First-principles data

Calculations on SrMoFeP2 (space group I-4m2) (120-degree spiral spin configuration) with DFT-HSE06 yield a net moment of 0.00 μB per atom.